Computed values

Task: estimate the DFT-r2SCAN result for L21 SmAu2In (remark: metallic, and in good metals electrons carry most of the heat).
Answer: B/G 4.51, speed of longitudinal sound waves 3.16 km/s, transverse speed of sound 1.31 km/s, Debye-averaged speed of sound 1.48 km/s, θ_Debye 158 K and amorphous limit of the lattice thermal conductivity 0.41 W/mK

Q: What does DFT-r2SCAN give for Y2Ag2Si3 in Cmcm (remark: metallic, and in good metals electrons carry most of the heat)?
A: The B/G is 1.67, the speed of longitudinal sound waves is 5.60 km/s, the transverse speed of sound is 3.23 km/s, the Debye-averaged speed of sound is 3.59 km/s, the θ_Debye is 399 K and the amorphous limit of the lattice thermal conductivity is 0.94 W/mK.

Q: What does DFT-r2SCAN give for CaPdIn3 in I4mm (remark: metallic, and in good metals electrons carry most of the heat)?
A: The B/G is 3.48, the speed of longitudinal sound waves is 3.53 km/s, the transverse speed of sound is 1.61 km/s, the Debye-averaged speed of sound is 1.81 km/s, the θ_Debye is 186 K and the amorphous limit of the lattice thermal conductivity is 0.44 W/mK.

Q: What does DFT-r2SCAN give for SrLa5N6 in C2/m (remark: metallic, and in good metals electrons carry most of the heat)?
A: The B/G is 3.45, the speed of longitudinal sound waves is 4.91 km/s, the transverse speed of sound is 2.24 km/s, the Debye-averaged speed of sound is 2.53 km/s, the θ_Debye is 285 K and the amorphous limit of the lattice thermal conductivity is 0.75 W/mK.

Task: estimate the DFT-r2SCAN result for TaRu2Pd in P4/mmm (remark: metallic, and in good metals electrons carry most of the heat).
Answer: B/G 1.88, speed of longitudinal sound waves 5.87 km/s, transverse speed of sound 3.28 km/s, Debye-averaged speed of sound 3.65 km/s, θ_Debye 444 K and amorphous limit of the lattice thermal conductivity 1.2 W/mK

Task: estimate the DFT-r2SCAN result for Rh2PtSn2 in Cmc21 (remark: metallic, and in good metals electrons carry most of the heat).
Answer: B/G 5.37, speed of longitudinal sound waves 4.02 km/s, transverse speed of sound 1.55 km/s, Debye-averaged speed of sound 1.76 km/s, θ_Debye 204 K and amorphous limit of the lattice thermal conductivity 0.60 W/mK

Q: What does DFT-r2SCAN give for Zr2CoP in Amm2 (remark: metallic, and in good metals electrons carry most of the heat)?
A: The B/G is 1.74, the speed of longitudinal sound waves is 6.24 km/s, the transverse speed of sound is 3.56 km/s, the Debye-averaged speed of sound is 3.96 km/s, the θ_Debye is 460 K and the amorphous limit of the lattice thermal conductivity is 1.1 W/mK.

Task: estimate the DFT-r2SCAN result for PbLu2S4 in Pnma.
Answer: B/G 1.90, speed of longitudinal sound waves 3.99 km/s, transverse speed of sound 2.22 km/s, Debye-averaged speed of sound 2.47 km/s, θ_Debye 257 K and amorphous limit of the lattice thermal conductivity 0.57 W/mK